Computed values

[r2SCAN+rVV10] Mg3Se2S (Cc): B/G = 2.96, longitudinal acoustic velocity = 5.17 km s⁻¹, v_t = 2.49 km s⁻¹, average sound velocity = 2.80 km s⁻¹, θ_Debye = 286 K, minimum lattice contribution to the thermal conductivity = 0.66 W/(m K)